First-principles data

formula; symmetry; functional; largest electrons' part of the Pockels coefficient [pm/V]
AgAu2PS4; I222; r²SCAN and r²SCAN+rVV10; 2.07